- Ga3AlBSb5 (Imm2): DFT (PBEsol) lowest ω_opt(Γ) (< 0 if imaginary) 42.95 cm⁻¹, Tr(κ_L)/3 at 300 K 15.37 W m⁻¹ K⁻¹, isotopically pure lattice thermal conductivity κ_pure at 300 K, averaged over x, y and z 15.74 W m⁻¹ K⁻¹
- Ti-Ta-Rh compound Ti3TaRh4 (#51): DFT (r2SCAN) plasma energy ħω_p 3.96 eV, rms band velocity at the Fermi level 3.40 ×10⁵ m/s, ρ·λ 11.5 ×10⁻¹⁶ Ω m², lowest Drude plasma frequency 3.55 eV, ħω_p (max) 4.55 eV, product of bulk resistivity and mean free path (ρ_0λ) along the optimal axis 9.02 ×10⁻¹⁶ Ω m²
- Th-Pt-Ga compound ThPtGa (#189): DFT (r2SCAN) NN Pt–Ga separation 2.70 angstrom, NN Th–Pt separation 3.01 angstrom
- lead yttrium copper selenide PbYCuSe3 (#63): DFT (r2SCAN) electric field gradient (EFG) V_zz at lead nuclei -8.96 ×10²¹ V/m², η_Q(Pb) 0.54, electric field gradient (EFG) V_zz at yttrium nuclei 0.86 ×10²¹ V/m², η_Q(Y) 0.56, electric field gradient (EFG) V_zz at copper nuclei 1.17 ×10²¹ V/m², η_Q(Cu) 0.51
- VZrSi2O7 (#5), at 300 kelvin: r²SCAN+U force from third-order IFCs as % of that from second-order IFCs at classical thermal displacements 14, 100 × τ_4ph⁻¹/τ_total⁻¹ for heat-carrying modes 16, coherence contribution to lattice thermal conductivity in percent 4
- Y3Sb2Se (#12): HSE12s density of states within about 0.4 eV of the Fermi energy 0.275 states/eV per atom
- calcium titanium telluride CaTi4Te8 (#166): r²SCAN+rVV10 mean atoms-in-molecules (AIM) basin volume for Ca 14.3 Å3, mean atoms-in-molecules (AIM) basin volume for Ti 11.3 Å3, mean atoms-in-molecules (AIM) basin volume for Te 40.6 Å3
- palladium silver telluride Pd2AgTe (#225): DFT (r2SCAN) shear modulus 23.7 GPa, modulus of elasticity 67.0 GPa, Poisson ratio 0.41, density 10.5 g/cm^3, incompressibility K 123 GPa, universal elastic anisotropy (A_U) 2.8